{"formula": "co-substituted Ni3Sn2 (Au on 6/12 Ni sites, Zn on 2/8 Sn sites)", "xc": "r2SCAN meta-GGA", "remark": "it fails the test of stability", "(V_compound − V_elements)/V_elements [%]": -6.04, "heat of formation (ΔH_form) [eV/atom]": -0.166, "ΔE vs. competing phases [eV/atom]": 0.058}
{"formula": "NiAuF", "sg": "No. 31", "xc": "r2SCAN meta-GGA", "phonon entropy Sph(50 K) [J/(mol K)]": 13.5, "phonon entropy Sph(100 K) [J/(mol K)]": 36.9, "phonon entropy Sph(200 K) [J/(mol K)]": 74.7, "phonon entropy Sph(298 K) [J/(mol K)]": 100.8, "phonon entropy Sph(600 K) [J/(mol K)]": 150.6, "phonon entropy Sph(1000 K) [J/(mol K)]": 188.4}